DFT results

alpha-Pt2Si was studied in MS-B86bl, where its unit cell volume (Z = 2) equals 91.65 Å³.